Q: What does r²SCAN give for Heusler Pd2MnAl [Fm-3m] (remark: without LO-TO splitting)?
A: The highest phonon wavenumber at q = 0 (without LO–TO splitting) is 254 cm-1.

Q: What does r2SCAN+rVV10 with HSE06 band edges give for a film of rubidium trisulfide (100) [Cmc2₁] on BaCu₂S₂(100) [Pnma]?
A: The valence-band offset (film minus the substrate) is -0.10 eV and the conduction-band offset (film minus the substrate) is 0.27 eV.

Q: What does r²SCAN give for Bi₃NF₆ [#57]?
A: The elastic stiffness C44 is 30.4 GPa, the elastic stiffness C55 is 36.4 GPa and the elastic stiffness C66 is 30.9 GPa.

Q: What does r²SCAN give for SrB₄S₇(010) surface [#31]?
A: The surface ionisation energy is 5.20 eV.

Q: What does r2SCAN+rVV10 give for Ba₂SnTe₂S₂ [#11] (remark: without LO-TO splitting)?
A: The highest phonon wavenumber at q = 0 (without LO–TO splitting) is 353 cm-1.

Task: estimate the r²SCAN result for Bi₆TiV₂O₁₆ [#5].
Answer: elastic stiffness C44 35.6 GPa, elastic stiffness C55 40.8 GPa, elastic stiffness C66 14.1 GPa, elastic stiffness C15 -12.5 GPa, elastic stiffness C25 -3.3 GPa and elastic stiffness C35 -7.7 GPa

Q: What does PET-OMat-S (machine-learned potential) give for SrRu2GeAs [I4mm] (+2% biaxial strain in the (001) plane)?
A: The wavenumber of the lowest-lying optical phonon at the Brillouin zone centre (negative if imaginary) is 101.5 cm-1.

Task: estimate the r²SCAN result for CuAu I(100) surface (top layer half a plane of Au, then Cu).
Answer: average surface stress (f_xx + f_yy)/2 (positive in tension) 2.3 N/m

Q: What does r²SCAN give for Ba2Sr3Ca [C2/c]?
A: The energy of cohesion is 1.90 eV atom⁻¹ and the ρ_calc is 2.74 g cm⁻³.

Q: What does r²SCAN give for Hg3OCl4 [P213]?
A: The electron band mass is 0.35 m_0.

Q: What does r2SCAN with HSE06 band edges give for interstitial hydrogen in K₂Si₂O₅ [#9]?
A: The (+1/0) level relative to the valence band maximum is 4.04 eV and the (+1/0) level's depth below the conduction band minimum is 2.12 eV.

Q: What does r²SCAN give for LaCe₂Pd₄Ge₂Si₂ [#71]?
A: The Drude plasma frequency is 3.03 eV, the rms Fermi velocity ⟨v_F²⟩^(1/2) is 3.22 ×10⁵ m/s, the bulk resistivity × electron mean free path is 19.6 ×10⁻¹⁶ Ω m², the minimum plasma frequency is 1.84 eV, the ω_p,max is 3.71 eV and the ρλ product along the best axis is 12.5 ×10⁻¹⁶ Ω m².